full-Heusler Ru2MnSi by rev-vdW-DF2 -> cell volume V 203.8 Å³, number of formula units Z 4